First-principles data

- rutile SnO2 (space group P4_2/mnm), Co in an interstitial position: r²SCAN, against HSE06's band edges defect's deepest level, from the nearer band edge 1.23 eV
- Tl4HfS4 (space group P-1), P replacing S: r²SCAN+rVV10, against HSE06's band edges defect's deepest level, from the nearer band edge 0.82 eV, defect's donor level, below the conduction-band bottom 1.25 eV, dopant acceptor level above the valence-band top 0.82 eV
- Rb2US4 (space group I4/mmm), H in an interstitial position: r²SCAN+rVV10, against HSE06's band edges defect's deepest level, from the nearer band edge 0.46 eV, defect's donor level, below the conduction-band bottom 0.92 eV, formation energy of interstitial H⁺ at the valence-band top -0.18 eV